According to r2SCAN meta-GGA, Ti$_3$Pd$_2$Si$_3$ [Cmcm] has a real permittivity ε′ at 633 nm of 1.5 and an imaginary permittivity ε″ at 633 nm of 19.
At the r2SCAN meta-GGA level, MgHf2Pd3 [P-3m1] shows a real permittivity ε′ at 633 nm of -3.8 and an imaginary permittivity ε″ at 633 nm of 6.8.
At the r2SCAN meta-GGA level, La$_4$Ni$_3$C$_5$ [C2/m] shows a real permittivity ε′ at 633 nm of 0.37 and an imaginary permittivity ε″ at 633 nm of 14.
According to r2SCAN meta-GGA, Ni3CuAl2 [Cmmm] has a real permittivity ε′ at 633 nm of -7.6 and an imaginary permittivity ε″ at 633 nm of 16.
At the r2SCAN+rVV10 level, Sn5Sb4As [I4/mmm] shows a real permittivity ε′ at 633 nm of -34 and an imaginary permittivity ε″ at 633 nm of 27.
According to r2SCAN meta-GGA, LaAu$_4$Ga$_4$ [P4$_2$/nmc] has a real permittivity ε′ at 633 nm of -7.8 and an imaginary permittivity ε″ at 633 nm of 25.
According to r2SCAN+rVV10, Y$_5$SbTe$_4$ [I4/mmm] has a real permittivity ε′ at 633 nm of 0.80 and an imaginary permittivity ε″ at 633 nm of 4.6.
According to r2SCAN meta-GGA, ScPtZn11 [C2/m] has a real permittivity ε′ at 633 nm of -7.1 and an imaginary permittivity ε″ at 633 nm of 19.
According to r2SCAN meta-GGA, Mg$_2$Pd$_8$Bi [Immm] has a real permittivity ε′ at 633 nm of -7.6 and an imaginary permittivity ε″ at 633 nm of 16.
At the r2SCAN meta-GGA level, MnFe$_6$Ge$_6$ [P6/mmm] shows a real permittivity ε′ at 633 nm of -1.8 and an imaginary permittivity ε″ at 633 nm of 18.
According to r2SCAN meta-GGA, Hf$_2$TaAu [P4/mmm] has a real permittivity ε′ at 633 nm of -3.5 and an imaginary permittivity ε″ at 633 nm of 18.
At the r2SCAN meta-GGA level, Au$_5$Ge$_2$Sb$_2$ [C2/m] shows a real permittivity ε′ at 633 nm of -5.4 and an imaginary permittivity ε″ at 633 nm of 22.
At the r2SCAN meta-GGA level, PdSn [Pnma] shows a real permittivity ε′ at 633 nm of -5.3 and an imaginary permittivity ε″ at 633 nm of 25.
At the r2SCAN meta-GGA level, IrPt4 [I4/m] shows a real permittivity ε′ at 633 nm of -27 and an imaginary permittivity ε″ at 633 nm of 26.
According to r2SCAN+rVV10, Ba$_2$Au$_4$GeSb$_3$ [P$\bar{4}$m2] has a real permittivity ε′ at 633 nm of 2.9 and an imaginary permittivity ε″ at 633 nm of 15.
According to r2SCAN meta-GGA, Y$_4$MgRu$_3$ [P4/mmm] has a real permittivity ε′ at 633 nm of -2.3 and an imaginary permittivity ε″ at 633 nm of 17.
At the r2SCAN meta-GGA level, Pt$_3$AuB [C2/m] shows a real permittivity ε′ at 633 nm of -9.0 and an imaginary permittivity ε″ at 633 nm of 17.
According to r2SCAN meta-GGA, Y$_2$TaIr$_4$Ga$_3$ [P$\bar{4}$m2] has a real permittivity ε′ at 633 nm of 4.2 and an imaginary permittivity ε″ at 633 nm of 18.
At the r2SCAN meta-GGA level, YNi$_4$In [F$\bar{4}$3m] shows a real permittivity ε′ at 633 nm of -5.6 and an imaginary permittivity ε″ at 633 nm of 12.
At the r2SCAN meta-GGA level, Sr$_2$AgGa$_4$Ge$_3$ [P$\bar{4}$m2] shows a real permittivity ε′ at 633 nm of -5.8 and an imaginary permittivity ε″ at 633 nm of 26.
According to r2SCAN meta-GGA, LiYPt$_2$Ge$_2$ [P$\bar{3}$m1] has a real permittivity ε′ at 633 nm of -6.9 and an imaginary permittivity ε″ at 633 nm of 11.
At the r2SCAN meta-GGA level, MgRh$_2$Ga$_2$ [P4/mbm] shows a real permittivity ε′ at 633 nm of -3.5 and an imaginary permittivity ε″ at 633 nm of 15.
According to r2SCAN meta-GGA, Zr$_3$NbN [Pm$\bar{3}$m] has a real permittivity ε′ at 633 nm of -4.1 and an imaginary permittivity ε″ at 633 nm of 22.
At the r2SCAN meta-GGA level, Mg3PtIn [C2/m] shows a real permittivity ε′ at 633 nm of -11 and an imaginary permittivity ε″ at 633 nm of 21.
According to r2SCAN meta-GGA, antiperovskite Mn3AgN [Pm-3m] has a real permittivity ε′ at 633 nm of 7.3 and an imaginary permittivity ε″ at 633 nm of 18.
At the r2SCAN+rVV10 level, Y8InSe4 [I4/m] shows a real permittivity ε′ at 633 nm of 0.44 and an imaginary permittivity ε″ at 633 nm of 12.
According to r2SCAN meta-GGA, RuIr$_5$Ga$_4$ [P4/mmm] has a real permittivity ε′ at 633 nm of -7.1 and an imaginary permittivity ε″ at 633 nm of 20.
At the r2SCAN meta-GGA level, LaNiPdSnSb [P4/nmm] shows a real permittivity ε′ at 633 nm of 2.2 and an imaginary permittivity ε″ at 633 nm of 12.
According to r2SCAN meta-GGA, Ta$_5$Mo [P2/m] has a real permittivity ε′ at 633 nm of -0.72 and an imaginary permittivity ε″ at 633 nm of 15.
At the r2SCAN meta-GGA level, Ni$_4$ZnSb [C2/m] shows a real permittivity ε′ at 633 nm of -5.7 and an imaginary permittivity ε″ at 633 nm of 12.
At the r2SCAN meta-GGA level, Sr3Ag2Ge4 [C2/m] shows a real permittivity ε′ at 633 nm of 5.5 and an imaginary permittivity ε″ at 633 nm of 12.
According to r2SCAN meta-GGA, Fe$_2$Rh$_3$Pt$_2$ [Cmmm] has a real permittivity ε′ at 633 nm of -19 and an imaginary permittivity ε″ at 633 nm of 31.